Simulation summary

PBEsol gives a (010) slab of monoclinic K2S2O5 (space group P21/m) (6.1 Å thick film) a conduction band minimum below the vacuum level of 2.26 eV.